Computed values

Formula & Space group & Functional & Remark & Total spin moment per formula unit [μB] \\
\hline
Ge1 N3 P1 & Cc & r2SCAN+rVV10 & - & 0.00 \\
Ga1 Li1 Mn2 O4 & I$\bar{4}$2m & r²SCAN & not the ground state & 10.0 \\
Au2 Cs2 Cu1 & Cmce & r2SCAN+rVV10 & - & 0.00 \\
Co3 O6 Rb1 & C2/m & WC & other calculations of this phase find no net moment & 1.83 \\